Simulation summary

We ran DFT-r2SCAN on SrCoAuP [#129] and found that its field gradient Vzz (Sr) is -6.43 ×10²¹ V/m², its field gradient's asymmetry (Sr) is 0.00, its quadrupole coupling size (Sr) is 47.5 MHz, its highest NQR line (Sr) is 7.91 MHz, its field gradient Vzz (Co) is -2.60 ×10²¹ V/m² and its field gradient's asymmetry (Co) is 0.00. We ran r2SCAN+rVV10 on Rb2PtI4Br2 [#139] and found that its field gradient Vzz (Rb) is -0.38 ×10²¹ V/m², its field gradient's asymmetry (Rb) is 0.00, its quadrupole coupling size (Rb) is 1.24 MHz, its highest NQR line (Rb) is 0.618 MHz, its field gradient Vzz (I) is 80.7 ×10²¹ V/m² and its field gradient's asymmetry (I) is 0.00. We ran r2SCAN+rVV10 on C22H20N2O8 [#2] and found that its field gradient Vzz (N) is 2.78 ×10²¹ V/m², its field gradient's asymmetry (N) is 0.18, its quadrupole coupling size (N) is 1.37 MHz and its highest NQR line (N) is 1.09 MHz. When Y2IrPt3Si4 [P-4m2] is calculated with DFT-r2SCAN, the field gradient Vzz (Y) is 3.38 ×10²¹ V/m² and the field gradient's asymmetry (Y) is 0.22. We ran DFT-r2SCAN on La2P3 [R-3m] and found that its field gradient Vzz (La) is -2.58 ×10²¹ V/m², its field gradient's asymmetry (La) is 0.00, its quadrupole coupling size (La) is 12.8 MHz and its highest NQR line (La) is 2.75 MHz. We ran DFT-r2SCAN on γ′-TiCo3 and found that its field gradient Vzz (Ti) is 0.00 ×10²¹ V/m², its field gradient Vzz (Co) is -0.28 ×10²¹ V/m², its field gradient's asymmetry (Co) is 0.00, its quadrupole coupling size (Co) is 2.80 MHz and its highest NQR line (Co) is 0.600 MHz. When SrRhZn [#129] is calculated with DFT-r2SCAN, the field gradient Vzz (Sr) is 0.78 ×10²¹ V/m², the field gradient's asymmetry (Sr) is 0.00, the quadrupole coupling size (Sr) is 5.77 MHz, the highest NQR line (Sr) is 0.962 MHz, the field gradient Vzz (Rh) is 6.59 ×10²¹ V/m² and the field gradient's asymmetry (Rh) is 0.00. When BaPtF6 [R-3m] is calculated with DFT-r2SCAN, the field gradient Vzz (Ba) is 1.68 ×10²¹ V/m², the field gradient's asymmetry (Ba) is 0.00, the quadrupole coupling size (Ba) is 9.60 MHz, the highest NQR line (Ba) is 4.80 MHz, the field gradient Vzz (F) is 21.2 ×10²¹ V/m² and the field gradient's asymmetry (F) is 0.18. When La2AuAl7 [#115] is calculated with DFT-r2SCAN, the field gradient Vzz (La) is 3.09 ×10²¹ V/m², the field gradient's asymmetry (La) is 0.39, the quadrupole coupling size (La) is 15.4 MHz and the highest NQR line (La) is 3.25 MHz. When LaRhPtSn2 [P4/nmm] is calculated with DFT-r2SCAN, the field gradient Vzz (La) is 4.18 ×10²¹ V/m², the field gradient's asymmetry (La) is 0.01, the quadrupole coupling size (La) is 20.8 MHz, the highest NQR line (La) is 4.46 MHz, the field gradient Vzz (Rh) is -1.61 ×10²¹ V/m² and the field gradient's asymmetry (Rh) is 0.00. When Y2MgNiO6 [#148] is calculated with r2SCAN+U, the field gradient Vzz (Ni) is -0.71 ×10²¹ V/m², the field gradient's asymmetry (Ni) is 0.00, the quadrupole coupling size (Ni) is 2.78 MHz, the highest NQR line (Ni) is 1.39 MHz, the field gradient Vzz (O) is 9.60 ×10²¹ V/m² and the field gradient's asymmetry (O) is 0.27. When NpOsSi [#62] is calculated with DFT-r2SCAN, the field gradient Vzz (Si) is 1.81 ×10²¹ V/m² and the field gradient's asymmetry (Si) is 0.90. We ran r2SCAN+rVV10 on Sn3Br5F [C2/m] and found that its field gradient Vzz (F) is -5.64 ×10²¹ V/m² and its field gradient's asymmetry (F) is 0.23. We ran DFT-r2SCAN on SrLaZn4 [#191] and found that its field gradient Vzz (Sr) is -4.52 ×10²¹ V/m², its field gradient's asymmetry (Sr) is 0.00, its quadrupole coupling size (Sr) is 33.3 MHz, its highest NQR line (Sr) is 5.55 MHz, its field gradient Vzz (La) is 5.32 ×10²¹ V/m² and its field gradient's asymmetry (La) is 0.00. We ran DFT-r2SCAN on CoRh4Ge2 [#166] and found that its field gradient Vzz (Co) is -0.08 ×10²¹ V/m², its field gradient's asymmetry (Co) is 0.00, its quadrupole coupling size (Co) is 0.802 MHz, its highest NQR line (Co) is 0.172 MHz, its field gradient Vzz (Ge) is 0.67 ×10²¹ V/m² and its field gradient's asymmetry (Ge) is 0.00. We ran r2SCAN+U+rVV10 on NiPt(NH3)4(C2O4)2·4H2O [#23] and found that its field gradient Vzz (N) is -2.25 ×10²¹ V/m², its field gradient's asymmetry (N) is 0.23, its quadrupole coupling size (N) is 1.11 MHz, its highest NQR line (N) is 0.896 MHz, its field gradient Vzz (Ni) is -1.59 ×10²¹ V/m² and its field gradient's asymmetry (Ni) is 0.35. When Pb6HgCl12 [#148] is calculated with r2SCAN+rVV10, the field gradient Vzz (Pb) is 7.34 ×10²¹ V/m² and the field gradient's asymmetry (Pb) is 0.96. When CaSn2S5 [#59] is calculated with r2SCAN+rVV10, the field gradient Vzz (Ca) is 2.52 ×10²¹ V/m², the field gradient's asymmetry (Ca) is 0.81, the quadrupole coupling size (Ca) is 2.49 MHz, the highest NQR line (Ca) is 0.496 MHz, the field gradient Vzz (Sn) is -14.0 ×10²¹ V/m² and the field gradient's asymmetry (Sn) is 0.95. We ran DFT-r2SCAN on Rb3RhF6 [#12] and found that its field gradient Vzz (Rh) is 0.39 ×10²¹ V/m² and its field gradient's asymmetry (Rh) is 0.39. We ran DFT-r2SCAN on BaRhZn [P-6m2] and found that its field gradient Vzz (Ba) is -11.7 ×10²¹ V/m², its field gradient's asymmetry (Ba) is 0.00, its quadrupole coupling size (Ba) is 66.8 MHz, its highest NQR line (Ba) is 33.4 MHz, its field gradient Vzz (Rh) is 4.54 ×10²¹ V/m² and its field gradient's asymmetry (Rh) is 0.00. We ran r2SCAN+U on Y2CuGe4O12 [P-1] and found that its field gradient Vzz (Y) is -7.88 ×10²¹ V/m², its field gradient's asymmetry (Y) is 0.86, its field gradient Vzz (Cu) is -15.2 ×10²¹ V/m², its field gradient's asymmetry (Cu) is 0.02, its quadrupole coupling size (Cu) is 80.7 MHz and its highest NQR line (Cu) is 40.3 MHz. We ran DFT-r2SCAN on Bi2In4S9 [P-3c1] and found that its field gradient Vzz (Bi) is 3.91 ×10²¹ V/m², its field gradient's asymmetry (Bi) is 0.00, its quadrupole coupling size (Bi) is 39.9 MHz and its highest NQR line (Bi) is 6.65 MHz. When Li3Cu4CrO8 [#12] is calculated with r2SCAN+U, the field gradient Vzz (Cr) is -4.84 ×10²¹ V/m², the field gradient's asymmetry (Cr) is 0.60, the quadrupole coupling size (Cr) is 17.5 MHz and the highest NQR line (Cr) is 9.28 MHz. We ran DFT-r2SCAN on SrCu2Zn4 [I4/mmm] and found that its field gradient Vzz (Sr) is -1.93 ×10²¹ V/m², its field gradient's asymmetry (Sr) is 0.00, its quadrupole coupling size (Sr) is 14.3 MHz, its highest NQR line (Sr) is 2.38 MHz, its field gradient Vzz (Cu) is -1.66 ×10²¹ V/m² and its field gradient's asymmetry (Cu) is 0.00. When Rb3Mg2SnBr9 [#164] is calculated with r2SCAN+rVV10, the field gradient Vzz (Mg) is 0.047 ×10²¹ V/m², the field gradient's asymmetry (Mg) is 0.00, the quadrupole coupling size (Mg) is 0.226 MHz, the highest NQR line (Mg) is 0.068 MHz, the field gradient Vzz (Sn) is -0.45 ×10²¹ V/m² and the field gradient's asymmetry (Sn) is 0.00. When RuAl2 [#139] is calculated with DFT-r2SCAN, the field gradient Vzz (Ru) is -10.4 ×10²¹ V/m², the field gradient's asymmetry (Ru) is 0.00, the quadrupole coupling size (Ru) is 116 MHz, the highest NQR line (Ru) is 34.8 MHz, the field gradient Vzz (Al) is -1.21 ×10²¹ V/m² and the field gradient's asymmetry (Al) is 0.00. When A-site-ordered perovskite YMn3Al4O12 is calculated with r2SCAN+U, the field gradient Vzz (Y) is 0.00 ×10²¹ V/m², the field gradient Vzz (Mn) is 8.72 ×10²¹ V/m², the field gradient's asymmetry (Mn) is 0.36, the quadrupole coupling size (Mn) is 69.5 MHz, the highest NQR line (Mn) is 20.4 MHz and the field gradient Vzz (Al) is -0.112 ×10²¹ V/m². We ran DFT-r2SCAN on AlZr4N2S [#187] and found that its field gradient Vzz (Al) is -5.03 ×10²¹ V/m², its field gradient's asymmetry (Al) is 0.00, its quadrupole coupling size (Al) is 17.8 MHz, its highest NQR line (Al) is 5.35 MHz, its field gradient Vzz (N) is 0.08 ×10²¹ V/m² and its field gradient's asymmetry (N) is 0.00. When KEuPdO3 [#12] is calculated with DFT-r2SCAN, the field gradient Vzz (K) is -1.17 ×10²¹ V/m², the field gradient's asymmetry (K) is 0.29, the quadrupole coupling size (K) is 1.71 MHz and the highest NQR line (K) is 0.867 MHz. We ran r2SCAN+U on CsAcCoO4 [#11] and found that its field gradient Vzz (Cs) is 4.76 ×10²¹ V/m², its field gradient's asymmetry (Cs) is 0.33, its quadrupole coupling size (Cs) is 0.395 MHz, its highest NQR line (Cs) is 0.084 MHz, its field gradient Vzz (Co) is -5.73 ×10²¹ V/m² and its field gradient's asymmetry (Co) is 0.16. When NaCeP2O7 [Pnma] is calculated with r2SCAN+U, the field gradient Vzz (Na) is -0.74 ×10²¹ V/m², the field gradient's asymmetry (Na) is 0.31, the quadrupole coupling size (Na) is 1.85 MHz and the highest NQR line (Na) is 0.939 MHz. When MgHf2Rh4Zn [#166] is calculated with DFT-r2SCAN, the field gradient Vzz (Mg) is 0.03 ×10²¹ V/m², the field gradient Vzz (Hf) is 0.26 ×10²¹ V/m², the field gradient's asymmetry (Hf) is 0.00, the quadrupole coupling size (Hf) is 20.9 MHz, the highest NQR line (Hf) is 4.47 MHz and the field gradient Vzz (Zn) is -0.04 ×10²¹ V/m².